PBEsol gives ZnPtF6 (zinc platinum fluoride) (R-3, no. 148) a volume of the unit cell (hexagonal axes) of 295.9 Å³ and a number of atoms in the cell of 24.